{"compound": "RuCoPdSi6", "space_group": "Imm2", "method": "PBE", "volume of the conventional unit cell [Å³]": 260.8, "number of atoms in the cell": 18}
{"compound": "6H-BaTiHO2", "method": "r²SCAN", "volume of the unit cell (Z = 6) [Å³]": 401.7}